Simulation summary

Formula; Space group; System; Theory; Remark; κL along a in a single 100 nm grain [W/(m K)]; b-axis lattice thermal conductivity of a single 100 nm grain [W/(m K)]; Lattice thermal conductivity κL of an individual 100 nm crystallite along the c axis [W/(m K)]
MgFe(CO3)2; P-1; temperature: 600 K; r²SCAN+U; -; 4.6; 4.4; 3.9
Sr4SnS5; I4; temperature: 300 K; r²SCAN+rVV10; -; 1.5; 1.5; 1.7
Ni2PdF8; C2/m; at 600 K; r²SCAN+U; -; 1.9; 2.5; 1.9
Ag2CuSbS4; I-42m; temperature: 300 K; DFT-r2SCAN; -; 0.88; 0.88; 0.53
Dy2CuB8O16; P21/c; temperature: 600 K; DFT-r2SCAN; -; 3.9; 2.1; 1.5
Mn3OF5; C2/m; temperature: 600 K; r²SCAN+U; -; 2.6; 2.1; 2.2
DyBi2O4I; P4/mmm; temperature: 300 K; DFT-r2SCAN; -; 5.9; 5.9; 0.79
SrCaLaSbO6; Pc; temperature: 600 K; DFT-r2SCAN; -; 1.5; 1.4; 1.6
scheelite-type calcium selenate; -; temperature: 300 K; DFT-r2SCAN; -; 3.8; 3.8; 2.9
CdBeS2; P-4m2; temperature: 600 K; DFT-r2SCAN; -; 4.6; 4.6; 2.3
double perovskite Sr2MnMoO6; P21/c; temperature: 300 K; r²SCAN+U; -; 1.9; 1.9; 2.1
Ga2Se5; I4/m; temperature: 300 K; r²SCAN+rVV10; -; 1.9; 1.9; 3.0
calcium pyrovanadate; C2/m; temperature: 300 K; DFT-r2SCAN; -; 3.4; 2.6; 2.9
Chevrel-phase Mo3Te4; -; temperature: 600 K; DFT-r2SCAN; "metallic, and in good metals electrons carry most of the heat; the lattice part leaves out scattering by electrons, so may be too high"; 1.4; 1.4; 1.4
Hf2Pt2InBi; I-42d; at 600 K; DFT-r2SCAN; -; 2.9; 2.9; 2.6
Zr3O3N2; Cmcm; at 600 K; DFT-r2SCAN; -; 5.3; 3.8; 5.5
K2Pd3S4; Fddd; at 300 K; DFT-r2SCAN; -; 1.7; 1.8; 0.28
Ca2PtN2; I4/mmm; temperature: 300 K; DFT-r2SCAN; -; 5.1; 5.1; 6.4
iron oxyfluoride; P42/m; temperature: 600 K; r²SCAN+U; -; 2.7; 2.7; 5.0